First-principles data

Cr2Se2IBr (Imm2) was studied in r²SCAN+rVV10, where its cell volume V equals 604.8 Å³ and its number of atoms in the cell equals 24.
Within HSEsol, Ba2SiTeS3 (P21/m, #11) is found to have a unit cell volume (14 atoms) of 408.8 Å³.
GdYS2F2 (P4mm, #99) was studied in r2SCAN meta-GGA, where its unit-cell volume equals 99.12 Å³ and its number of atoms in the cell equals 6.
Within DFT (PBEsol), Ca4Cu4TeSSe4 (P-1, #2) is found to have a volume of the conventional unit cell of 304.4 Å³ and a number of formula units Z of 1.
Within r²SCAN+rVV10, Ti3CrSe8 (P-3m1) is found to have a cell volume of 260.0 Å³, a number of atoms in the cell of 12 and a volume per atom of 21.67 Å³.
Within MACE-MPA-0 (machine-learned potential), Mn2ZrSnO6 (R3, #146) is found to have a unit cell volume (hexagonal axes, 30 atoms) of 383.4 Å³.
Sn6Si3Ge (R3m) was studied in GFN1-xTB (tight binding), where its unit cell volume (hexagonal axes) equals 866.4 Å³ and its number of formula units Z equals 3.
Within r2SCAN meta-GGA, Rh8AlGa7 (R3, #146) is found to have a conventional cell volume (hexagonal axes) of 670.9 Å³ and a number of formula units Z of 3.
Within DFT (PBEsol), Ca2NCl (R-3m, #166) is found to have a volume of the conventional unit cell (hexagonal axes) of 221.4 Å³, a number of formula units Z of 3 and a volume per atom of 18.45 Å³.
Si4Ge3Sn (Pm, #6) was studied in PET-OMat-S (machine-learned potential), where its unit cell volume (8 atoms) equals 186.5 Å³.
Within r2SCAN meta-GGA, LaIrAs (I41md, #109) is found to have a volume of the unit cell (Z = 4) of 265.9 Å³.
Ta2TiB6 (P6/mmm, #191) was studied in r2SCAN meta-GGA, where its cell volume equals 80.19 Å³ and its number of formula units Z equals 1.
Within MACE-MPA-0 (machine-learned potential), Mg3Zn2O5 (C2/m, #12) is found to have a cell volume of 197.2 Å³ and a number of formula units Z of 2.
Within r2SCAN meta-GGA, Nd2Rh3Al9 (Cmcm) is found to have a volume of the conventional unit cell (56 atoms) of 955.4 Å³.
Li4GeV2SiO10 (P-4m2, #115) was studied in r²SCAN+U, where its unit cell volume equals 185.0 Å³ and its number of formula units Z equals 1.
Sr2SiO4 (I4/mmm) was studied in HSE06 hybrid DFT, where its unit cell volume equals 167.2 Å³ and its number of atoms in the cell equals 14.
Within PET-MAD-S 1.6 (machine-learned potential), RbGaF3 (P-1) is found to have a cell volume V of 189.6 Å³ and a number of formula units Z of 2.
Within r²SCAN+rVV10, Te2S4 (C2/m, #12) is found to have a unit-cell volume of 330.7 Å³ and a number of formula units Z of 2.
Within r2SCAN meta-GGA, SrAgAl3 (I4mm, #107) is found to have a unit-cell volume (10 atoms) of 217.9 Å³.
Within DFT (PBEsol), Al2WO6 (P-31m) is found to have a conventional cell volume of 84.25 Å³, a number of formula units Z of 1 and a volume per atom of 9.361 Å³.
NbTe2 (P63mc, #186) was studied in vdW-DF3-opt2, where its unit cell volume equals 313.7 Å³ and its number of formula units Z equals 4.
α-AgGaO2 (R-3m) was studied in vdW-DF2, where its unit cell volume (hexagonal axes) equals 162.6 Å³ and its number of atoms in the cell equals 12.
Within PET-OMat-S (machine-learned potential), YScAlN3 (Imm2) is found to have a cell volume (12 atoms) of 141.0 Å³.
PbZnTe2 (P-4m2, #115) was studied in PBEsol+U, where its unit cell volume equals 143.3 Å³, its number of atoms in the cell equals 4 and its volume per atom equals 35.82 Å³.